Computed values

## C<sub>2</sub>H<sub>12</sub>F<sub>5</sub>N<sub>6</sub>Sb (C2/m)
r2SCAN+rVV10 results
electron density of states mass: 1.6 m_e
effective density of conduction states at 300 K: 5.2e+19 per cm³
distance to the next conduction band: 0.36 eV
hole mass: 11 m_e
hole density of states mass: 11 m_e
effective density of valence states at 300 K: 8.9e+20 per cm³

## C<sub>10</sub>H<sub>8</sub>N<sub>14</sub>Zn (P-1)
r2SCAN+rVV10 results
electron density of states mass: 10 m_e
effective density of conduction states at 300 K: 8.4e+20 per cm³
distance to the next conduction band: 0.00 eV
hole mass: 26 m_e
hole density of states mass: 13 m_e
effective density of valence states at 300 K: 1.2e+21 per cm³

## UPaCs<sub>2</sub>O<sub>6</sub> (Fm-3m)
DFT-r2SCAN results
electron density of states mass: 2.8 m_e
effective density of conduction states at 300 K: 1.2e+20 per cm³
distance to the next conduction band of its spin: 0.00 eV
distance to the conduction bottom of the other spin: 0.18 eV
hole density of states mass: 32 m_e
effective density of valence states at 300 K: 4.5e+21 per cm³

## Fe<sub>5</sub>O<sub>4</sub>F<sub>8</sub> (Cmmm)
r2SCAN+U results
electron density of states mass: 2.6 m_e
effective density of conduction states at 300 K: 1e+20 per cm³
distance to the next conduction band of its spin: 1.71 eV
distance to the conduction bottom of the other spin: 1.30 eV
hole mass: 1.6 m_e
hole density of states mass: 3.4 m_e

## C<sub>6</sub>O<sub>2</sub>F<sub>4</sub> (P2<sub>1</sub>/c)
r2SCAN+rVV10 results
electron density of states mass: 9.9 m_e
effective density of conduction states at 300 K: 7.8e+20 per cm³
distance to the next conduction band: 0.00 eV
hole mass: 13 m_e
hole density of states mass: 16 m_e
effective density of valence states at 300 K: 1.5e+21 per cm³

## Ag<sub>2</sub>NaPSe<sub>4</sub> (I-42m)
r2SCAN+rVV10 results
electron density of states mass: 0.19 m_e
effective density of conduction states at 300 K: 2e+18 per cm³
distance to the next conduction band: 1.51 eV
hole mass: 0.55 m_e
hole density of states mass: 0.53 m_e
effective density of valence states at 300 K: 9.5e+18 per cm³

## PuAc<sub>2</sub>Tl<sub>3</sub>Se<sub>6</sub> (C2/m)
r2SCAN+rVV10 results
electron density of states mass: 7.3 m_e
effective density of conduction states at 300 K: 4.9e+20 per cm³
distance to the next conduction band of its spin: 0.04 eV
distance to the conduction bottom of the other spin: 0.94 eV
hole mass: 13 m_e
hole density of states mass: 7.4 m_e

## (NH<sub>4</sub>)<sub>2</sub>MnCl<sub>4</sub>·2H<sub>2</sub>O (I-42m)
r2SCAN+U+rVV10 results
electron density of states mass: 0.41 m_e
effective density of conduction states at 300 K: 6.6e+18 per cm³
distance to the next conduction band of its spin: 0.27 eV
hole mass: 2.8 m_e
hole density of states mass: 4.4 m_e
effective density of valence states at 300 K: 2.3e+20 per cm³

## KBC3F5 (P21/c)
DFT-r2SCAN results
electron density of states mass: 9.2 m_e
effective density of conduction states at 300 K: 7e+20 per cm³
distance to the next conduction band: 0.00 eV
hole mass: 17 m_e
hole density of states mass: 13 m_e
effective density of valence states at 300 K: 1.2e+21 per cm³

## MgGeP<sub>2</sub> (P-4m2)
DFT-r2SCAN results
electron density of states mass: 0.40 m_e
effective density of conduction states at 300 K: 6.4e+18 per cm³
distance to the next conduction band: 0.62 eV
hole mass: 0.61 m_e
hole density of states mass: 3.7 m_e
effective density of valence states at 300 K: 1.8e+20 per cm³

## AgCrSe2 (R-3m)
DFT-r2SCAN results
electron density of states mass: 2.4 m_e
effective density of conduction states at 300 K: 9.1e+19 per cm³
distance to the next conduction band of its spin: 0.70 eV
hole mass: 0.92 m_e
hole density of states mass: 1.3 m_e
effective density of valence states at 300 K: 3.9e+19 per cm³

## ZnAl2Te2Se2 (C2)
r2SCAN+rVV10 results
electron density of states mass: 0.37 m_e
effective density of conduction states at 300 K: 5.6e+18 per cm³
distance to the next conduction band: 0.62 eV
hole mass: 0.62 m_e
hole density of states mass: 3.5 m_e
effective density of valence states at 300 K: 1.7e+20 per cm³